PET-OMAD-S (machine-learned potential) run on Sc₃InN₄ (Pm-3m) finished: unit cell volume = 92.24 Å³, number of formula units Z = 1
r2SCAN run on Co₂Ni₃Si₁₀ (Immm) finished: unit cell volume (Z = 2) = 380.1 Å³
r2SCAN+rVV10 run on Ca₄TeS₃ (P2₁/m) finished: unit cell volume = 399.2 Å³, number of formula units Z = 2
PBE run on SnGe₂STe₂ (Cm) finished: unit cell volume = 331.9 Å³, number of atoms in the cell = 12
r2SCAN run on MnRu₂Bi (Fm-3m) finished: unit cell volume = 254.0 Å³, number of formula units Z = 4, volume per atom = 15.88 Å³
rVV10 run on Al₂InGaTe₂SeS (Cm) finished: unit cell volume (16 atoms) = 475.3 Å³, volume per atom = 29.70 Å³
r2SCAN+rVV10 run on In₄GeSb₄ (I4/m) finished: unit cell volume (18 atoms) = 561.2 Å³, volume per atom = 31.18 Å³
r2SCAN+rVV10 run on FeV2Se4 (I41md) finished: unit cell volume = 581.3 Å³, number of formula units Z = 4
r2SCAN run on Ta2WSi (P42/nbc) finished: unit cell volume = 515.5 Å³, number of atoms in the cell = 32
PBE+U run on Hg₂NiF₆ (P4₂/mnm) finished: unit cell volume = 276.3 Å³, number of atoms in the cell = 18, volume per atom = 15.35 Å³
r2SCAN run on Ni₃Ga₃Sn (P-3m1) finished: unit cell volume = 208.3 Å³, number of atoms in the cell = 14
r2SCAN+SOC run on FrLuS₂ (R-3m) finished: unit cell volume (hexagonal axes) = 342.5 Å³, number of formula units Z = 3
r2SCAN+D4 run on SiHClF₆ (P1) finished: unit cell volume (9 atoms) = 148.1 Å³
BEEF-vdW run on SrCuSF (P4/nmm) finished: unit cell volume = 141.2 Å³, number of formula units Z = 2
PET-OMat-S (machine-learned potential) run on TiO₂ (P6₂22) finished: unit cell volume (Z = 3) = 182.1 Å³
Tersoff (force field) run on zinc blende SiC finished: unit cell volume = 78.38 Å³, number of atoms in the cell = 8, volume per atom = 9.798 Å³